Calculated properties

formula, symmetry, system, theory, remark, result
PaOTeBr, R3m, -, r2SCAN+rVV10, -, layer electron affinity 4.90 eV; layer thickness between outermost nuclei 4.30 Å; layer strain when freed 0.0 %; layer spacing in the crystal 7.54 Å; shortest contact between layers 3.93 Å
Ti5Mn4, #164, -, DFT (r2SCAN), -, formation energy -0.10 eV per atom
Sc2RuZn4, #129, -, DFT (r2SCAN), -, volume 16.0 Å³ per atom
FeP4, #20, -, DFT (r2SCAN), -, highest phonon frequency 527 cm-1; highest longitudinal phonon frequency at gamma 527 cm-1; mean phonon frequency 336 cm-1; Debye temperature of the mean phonon frequency 644 K; widest phonon gap 17 cm-1; zero point energy 62.5 meV/atom
Nb2Co2AlBi, I-42d, -, DFT (r2SCAN), -, energy above hull 144 meV/atom; cohesive energy 4.88 eV/atom; density 8.75 g/cm³; formation energy with spin-orbit coupling -0.158 eV/atom
V2C, #62, -, DFT (r2SCAN), -, bulk modulus 245 GPa
BaSiP2O8, #12, at p = 3 GPa, evGW@r2SCAN, -, calculated band gap 8.98 eV
BiCuSF2, Cmcm, -, DFT (r2SCAN), -, elastic constant (C44) 33.8 GPa; elastic constant (C55) 27.2 GPa; elastic constant (C66) -0.5 GPa
BiInSe3, #11, -, r2SCAN+rVV10, -, density 6.68 g/cm³; energy above competing phases 3 meV/atom; cohesive energy 3.21 eV/atom
YWN3(100) surface, #40, 3.7-Å-thick slab, DFT (LDA), -, surface electron affinity 3.06 eV
Ca12Fe4Al4Zr7GeSi4O48, #1, -, r2SCAN+U, -, net magnetic moment 0.00 μB per atom
BaSrS2O8, R-3, at 5 GPa, PET-MAD-S 1.6+D3(BJ) (machine-learned potential), -, lowest optical phonon at the zone centre (negative if imaginary) 23.18 cm⁻¹
MnCo2Ni8, C2/m, -, DFT (r2SCAN), -, formation energy -0.06 eV per atom
"crystalline Al3Hf/amorphous Al2O3 stack, with 2 O/nm² at the interface", -, -, r2SCAN with HSE06 band edges, a learned potential made the glass; doubtful, hole barrier 4.925 eV
MgSiAsP, #24, "lithium-on-magnesium substitution (Li_Mg), under the most favorable growth conditions for the defect", r2SCAN with HSE06 band edges, -, formation energy with Fermi level in mid gap 0.56 eV
YCrF6, #148, -4.5% equibiaxial strain in (0001), PBEsol+SOC, -, calculated band gap 2.08 eV
Zr2Nb2CB3, Cmmm, -, vdW-DF3-opt2, -, density of states within about 0.2 eV of the Fermi level 0.259 states/eV per atom
V2MnSi, #40, -, DFT (r2SCAN), -, elastic constant (C11) 326 GPa; elastic constant (C12) 55.2 GPa; elastic constant (C13) 49.7 GPa; elastic constant (C22) 325 GPa; elastic constant (C23) 81.2 GPa; elastic constant (C33) 327 GPa
LiScSn2O6, #146, -, DFT (PBEsol), doubtful, hole mass (harmonic mean over directions) 3.522 m_e
ZrCuZn5, #123, -, DFT (r2SCAN), -, unscreened plasma energy of free electrons 5.15 eV; least unscreened plasma energy over polarisations 5.03 eV; lowest plasmon 13.99 eV; sunlight absorbed by an opaque piece 41 %; daylight through a 10 nm film 31 %; width of hyperbolic range 0.00 eV
Ba2Au6GeSi, C2/m, -, DFT (r2SCAN), -, elastic constant (C44) 16.9 GPa; elastic constant (C55) 18.7 GPa; elastic constant (C66) 23.5 GPa; elastic constant (C15) 10.7 GPa; elastic constant (C25) -12.1 GPa; elastic constant (C35) -1.0 GPa
Y3GeTe2, #12, -, hybrid DFT (HSE06), -, calculated band gap with spin-orbit coupling 0.00 eV
BaCa2P2, #164, -1.5% uniaxial deformation along [11-20], DFT (LDA), -, "energy relative to the unstrained cell 1.180 meV/atom; uniaxial stress, positive in tension -0.821 GPa"
TiIrSi, #62, -, DFT (r2SCAN), -, bulk modulus 226 GPa
post-perovskite CaSnO3, -, 600 K, DFT (r2SCAN), -, lattice thermal conductivity within one 100 nm grain (a) 7.3 W/(m K); lattice thermal conductivity within one 100 nm grain (b) 2.8 W/(m K); lattice thermal conductivity within one 100 nm grain (c) 4.9 W/(m K)
Mn5SiO12(100) surface, #65, -, r2SCAN+U, -, surface energy 1.31 J/m²
Ca2Al2O5, #69, aluminum-on-calcium antisite (Al_Ca), r2SCAN with HSE06 band edges, further charges may be stable, transition level above valence band (+1/-1) 4.41 eV; transition level below conduction band (+1/-1) 0.74 eV; transition level above valence band (-1/-2) 5.12 eV
Ni2CoV2O8, #64, -, r2SCAN+U, -, nearest neighbours (V–O) 1.70 Å; nearest neighbours (Ni–O) 2.01 Å; nearest neighbours (Co–O) 2.05 Å
Pb3C2Ge, #44, -, MACE-MPA-0 (machine-learned potential), -, shear modulus (Hill average) 25.61 GPa; Young's modulus (Hill average) 67.26 GPa; Poisson's ratio (Hill average) 0.313; longitudinal speed of sound in a polycrystal 3.251 km/s; transverse speed of sound in a polycrystal 1.696 km/s; elastic Debye temperature 200.6 K
NaLi2ScP2, #164, -, mBEEF, -, hole mass (harmonic mean over directions) 0.376 m_e
La4ScMg5, P4/mmm, -, DFT (r2SCAN), -, states at the Fermi level per eV per atom of its element (La 5d) 1.18; states at the Fermi level per eV per atom of its element (La 4f) 0.10; states at the Fermi level per eV per atom of its element (Sc 3d) 1.21
SrZnIn2Sn, #107, -, SCAN, doubtful: it includes the strain energy of another functional's geometry, formation energy -0.44 eV per atom